## Sc2TeS in R-3m
HSE06 results
conventional cell volume (hexagonal axes): 252.1 Å³
number of atoms in the cell: 12

## SRO327 in Ccce
r²SCAN results
conventional cell volume (Z = 4): 629.8 Å³

## AgTe$_3$ in Im$\bar{3}$m
HSEsol results
conventional cell volume: 218.6 Å³
number of formula units Z: 2
volume per atom: 27.32 Å³

## Ag3Al in Cmmm
r2SCAN+SOC results
conventional cell volume (Z = 2): 133.7 Å³

## elpasolite InNaRb$_2$F$_6$
PET-OMAD-S (machine-learned potential) results
conventional cell volume (Z = 4): 658.5 Å³

## Zn$_3$HgRh$_2$U$_3$ in P$\bar{6}$2m
r²SCAN results
conventional cell volume: 179.9 Å³
number of formula units Z: 1

## HfTaSi in P3$_2$12
PBE results
conventional cell volume: 161.0 Å³
number of formula units Z: 3

## platinum dialuminide in Pnma
r²SCAN results
conventional cell volume: 185.3 Å³
number of atoms in the cell: 12

## Mg6SeS2Te3 in P31m
r²SCAN results
conventional cell volume: 340.7 Å³
number of formula units Z: 1

## metallic rhodium in Fd$\bar{3}$m
r²SCAN results
remark: doubtful
conventional cell volume (24 atoms): 358.3 Å³

## SiSSe in P222$_1$
LDA results
conventional cell volume: 130.0 Å³
number of atoms in the cell: 6

## GaLa$_4$Te$_3$ in P2/c
r2SCAN+rVV10 results
conventional cell volume (16 atoms): 536.0 Å³
volume per atom: 33.50 Å³

## AlGa$_3$InP$_5$ in Cm
r²SCAN results
conventional cell volume: 426.5 Å³
number of formula units Z: 2
volume per atom: 21.33 Å³

## ZnCd$_5$Te$_6$ in C2/m
r²SCAN results
conventional cell volume: 685.2 Å³
number of atoms in the cell: 24

## Cu$_2$CaSrSe$_4$ in P4/mmm
MACE-MPA-0 (machine-learned potential) results
conventional cell volume: 193.8 Å³
number of formula units Z: 1

## RbSH in P21/m
r2SCAN+rVV10 results
conventional cell volume: 153.6 Å³
number of formula units Z: 2

## orthorhombic Pb4TeSeS2 in #42
PBEsol results
conventional cell volume: 978.5 Å³
number of formula units Z: 4

## BaSi6N8 in Imm2
PBEsol results
conventional cell volume (Z = 2): 360.5 Å³

## palladium cobalt oxide delafossite
r2SCAN+rVV10 results
conventional cell volume (hexagonal axes): 121.5 Å³
number of atoms in the cell: 12

## ZrNiF$_6$ in R$\bar{3}$
PBEsol results
conventional cell volume (hexagonal axes): 377.6 Å³
number of atoms in the cell: 24

## Ge9Si in I-4
r²SCAN results
conventional cell volume: 450.4 Å³
number of formula units Z: 2

## Pt$_4$GeSi$_3$ in Pm
PBE results
conventional cell volume: 126.1 Å³
number of atoms in the cell: 8
volume per atom: 15.76 Å³

## Ag$_2$AuZr in I4/mmm
PET-OMat-S (machine-learned potential) results
conventional cell volume (8 atoms): 148.8 Å³

## MnAu$_2$Ge in Pmma
r²SCAN results
conventional cell volume: 141.8 Å³
number of atoms in the cell: 8